First-principles data

With r2SCAN meta-GGA, we obtain for ZnSiPSb (Cc) an average bond length from Sb to its 4 closest atoms of 2.599 angstrom.